Computed values

Crystal  Symmetry  System  Functional  Result
C₆H₁₃NO₄  P2/c, no. 13  -  r²SCAN with spin–orbit coupling  energy separation of the spin-split valence bands 0.00 meV; valence-band linear Rashba/Dresselhaus spin-splitting coefficient 0.00 eV Å; magnitude of the conduction-band spin splitting 0.00 meV; spin-splitting parameter α of the conduction band 0.00 eV Å
RbNa2BO3  Pmmn  F on O's site, site 2b at 0.25 0.75 0.96  r²SCAN with HSE06 band edges  number of unpaired electrons per defect of charge +1 0.00; number of unpaired electrons per defect of charge 0 1; number of unpaired electrons per defect of charge -1 0.00